calcium bromide chloride (CaBrCl) (space group Pca2_1, orthorhombic) was studied in r2SCAN+rVV10, where its density equals 3.25 g/cm³ and its cohesive energy equals 4.22 eV/atom. Within HSE06, the (11-20) surface of Al3As2Sb (space group P3m1) (8.3 Å film) is found to have a surface electron affinity of 3.95 eV.